First-principles data

compound	space group	case	method	remark	result
calcium diselenite	Pbca, orthorhombic	carbon-on-oxygen substitution, Wyckoff 8c, x = 0.21, y = 0.21, z = 0.01	HSE06	further charges may be stable	acceptor level (0/−1) above E_v 2.92 eV; acceptor level (0/−1) below E_c 1.98 eV; double acceptor level (−1/−2) above E_v 3.32 eV; double acceptor level (−1/−2) below E_c 1.58 eV
zinc-blende GeSi	F-43m	Al on Si's site	DD-RSH-CAM	-	acceptor level (0/−1) above E_v 0.03 eV; acceptor level (0/−1) below E_c 0.97 eV
a-HfO2–Lu2O3 (69.3 mol% HfO2, 30.7 mol% Lu2O3)	-	-	r2SCAN+rVV10	a learned potential made the glass	harmonic specific heat at 100 K 0.118 J/g·K; harmonic specific heat at 150 K 0.171 J/g·K; harmonic specific heat at 200 K 0.211 J/g·K; harmonic specific heat at 250 K 0.241 J/g·K; harmonic specific heat at 300 K 0.262 J/g·K; harmonic specific heat at 400 K 0.289 J/g·K
galena (lead sulfide)	-	nitrogen-on-sulfur substitution, under the most favorable growth conditions for the defect	r2SCAN+rVV10 with HSE06 band edges	-	E_f(q = +1, E_F = E_VBM) 3.77 eV; E_f(q = 0, E_F = E_VBM) 3.25 eV; E_f(q = -1, E_F = E_VBM) 3.25 eV
Sr6Se5	C2/m, monoclinic	mobile holes (h⁺)	HSE06 + spin-orbit coupling	-	thermoelectric power at 300 K and a carrier density of 1e+18 cm⁻³ 726 μV K⁻¹; thermoelectric power at 300 K and a carrier density of 1e+19 cm⁻³ 528 μV K⁻¹; thermoelectric power at 300 K and a carrier density of 1e+20 cm⁻³ 330 μV K⁻¹; thermoelectric power at 300 K and a carrier density of 1e+21 cm⁻³ 133 μV K⁻¹
Sc0.246Y0.754N	Fm-3m, cubic	random mixed crystal	r²SCAN	-	mixing enthalpy 47.0 meV/atom; interaction parameter of mixing Ω_mix 0.506 eV per shared site; density 5.51 g cm⁻³; V/V_Vegard − 1 0.6 %
C10H10ClFN2OS	P-1, triclinic	-	r2SCAN+rVV10	-	zz component of the O electric-field-gradient tensor in its principal axis system -14.8 ×10²¹ V/m²; η_Q(O) 0.16; magnitude of e²qQ/h at the O site 9.16 MHz; frequency of the uppermost O NQR line 2.73 MHz; zz component of the S electric-field-gradient tensor in its principal axis system 20.1 ×10²¹ V/m²; η_Q(S) 0.82
LaPd4Ag	F-43m, cubic	-	r²SCAN	metallic, and in good metals electrons carry most of the heat	B/G 3.11; longitudinal elastic wave velocity (v_l) 4.22 km/s; shear wave velocity 2.00 km/s; average sound velocity 2.25 km/s; Debye temperature θ_D 254 K; amorphous limit of the lattice thermal conductivity 0.66 W m⁻¹ K⁻¹
Ti2Se3	R-3c, rhombohedral	(10-11) surface, thickness t = 7.8 Å	HSEsol	-	calculated band-gap energy 0.57 eV
Ni7PdSi8	P-1, triclinic	temp. 300 K	r²SCAN	metallic, and in good metals electrons carry most of the heat; the lattice part leaves out scattering by electrons, so may be too high	lattice thermal conductivity 6.4 W m⁻¹ K⁻¹; κ_L (isotopically pure) 6.5 W m⁻¹ K⁻¹; lattice thermal conductivity at a crystallite size of 100 nm 4.1 W m⁻¹ K⁻¹; lattice heat diffusivity 2.2 mm²/s; volumetric specific heat at constant volume 2.95 MJ/(m³ K); heat-capacity-weighted phonon–phonon linewidth in per cent of frequency 1.2
Fe16IrAu	C2/m, monoclinic	-	PBEsol+DMFT	-	largest persistent d-electron local moment in the paramagnet 1.926 μB; instantaneous d-shell moment (maximum over sites) 2.427 μB
NbFeGa	Imma	-	r²SCAN	-	magnetic moment 0.78 μ_B/atom